DFT results

According to DFT (PBEsol), ScAgGa2 (space group P4/mmm) has an elastic constant C13 of 72.74 GPa, an elastic constant C33 of 140.2 GPa, an elastic constant C44 of 57.48 GPa, a polycrystalline Poisson's ratio ν (Hill average) of 0.288, a v_L (polycrystal) of 4.680 km/s and an aggregate shear-wave velocity V_S of 2.555 km/s.